Simulation summary

Formula  Space group  Case  Method  Result
LiFe2GaRh2O8  P43212  temperature: 300, grain: 50  r2SCAN+U  r2SCAN+U BTE 4ph share of heat-carrying phonon scattering at T = 300 K 2.6 %; MFP above which phonons contribute half of κL at 300 K from the Boltzmann transport equation with r²SCAN+U 225.5 nm; κL/κL,bulk for 50 nm grains at 300 K (r2SCAN+U) 22 %
Bi₃GdO₄Cl₄  P4mm  temperature: 300  r2SCAN+U+rVV10  r2SCAN+U BTE 4ph share of heat-carrying phonon scattering at T = 300 K 6.7 %; MFP above which phonons contribute half of κL at 300 K from the Boltzmann transport equation with r²SCAN+U 13.4 nm
3R-copper gallium oxide  -  -  r2SCAN+U  r2SCAN+U BTE 4ph share of heat-carrying phonon scattering at T = 300 K 14.0 %